| compound | symmetry | system | theory | result |
|---|---|---|---|---|
| C4H5N3O2 | P1 | +3% uniaxial strain along [100] | HSE06+BSE | binding energy E_bind of the lowest momentum-direct exciton 2.655 eV; first bright exciton energy E_X 2.261 eV |
| Zn3Cu2Hf | P6/mmm | - | r2SCAN | plasma energy ħω_p 4.79 eV; Fermi velocity v_F (rms) 6.53 ×10⁵ m/s; resistivity–mean free path product (ρλ) 14.7 ×10⁻¹⁶ Ω m²; smallest intraband plasma frequency 4.22 eV; highest plasma frequency ω_p in any direction 5.75 eV; product of bulk resistivity and mean free path (ρ_0λ) along the optimal axis 10.8 ×10⁻¹⁶ Ω m² |
| In3Zn2La2 | Cmcm | - | r2SCAN | E_form -0.54 eV atom⁻¹ |
| Ba2PtO4 | I41/acd | - | r2SCAN | mean atomic volume 15.7 Å³ per atom |